Compound	Space group	Method	Remark	Result
TaRu/Ga2AsSb(110) interface	-	r2SCAN with HSE06 band edges	this method failed its lab check	Schottky barrier to the conduction band 0.11 eV; Schottky barrier to the valence band 0.30 eV
Ba3Hf2O5S2	I4/mmm	DFT-r2SCAN	-	heat capacity per unit mass at constant volume and 298 K 0.286 J g⁻¹ K⁻¹